Calculated properties

When Ca3Mo2O7 in Cc, No. 9 is calculated with r2SCAN+U, the isochoric heat capacity (50 K) is 28 J/(mol K), the isochoric heat capacity (100 K) is 95 J/(mol K), the isochoric heat capacity (200 K) is 192 J/(mol K), the isochoric heat capacity (298 K) is 238 J/(mol K), the isochoric heat capacity (600 K) is 281 J/(mol K) and the isochoric heat capacity (1000 K) is 293 J/(mol K).

We ran r2SCAN on MoNi6Au in P4/mmm, No. 123 and found that its energy above hull is 47 meV/atom, its cohesive energy is 4.60 eV/atom, its states at Fermi level is 0.45 per eV per atom, its unenhanced Sommerfeld coefficient is 8.40 mJ/(mol K²), its density is 11.28 g/cm³ and its formation energy with spin-orbit coupling is 0.011 eV/atom.

When Zr4GeSb in P4/mcc, No. 124 is calculated with r2SCAN, the energy above hull is 86 meV/atom, the cohesive energy is 5.58 eV/atom, the states at Fermi level is 0.39 per eV per atom, the unenhanced Sommerfeld coefficient is 5.46 mJ/(mol K²), the density is 7.24 g/cm³ and the formation energy with spin-orbit coupling is -0.715 eV/atom.

When Ti4NbIr3 in Pmmm, No. 47 is calculated with r2SCAN, the energy above hull is 20 meV/atom, the cohesive energy is 6.60 eV/atom, the states at Fermi level is 0.59 per eV per atom, the unenhanced Sommerfeld coefficient is 11.12 mJ/(mol K²), the density is 11.72 g/cm³ and the formation energy with spin-orbit coupling is -0.779 eV/atom.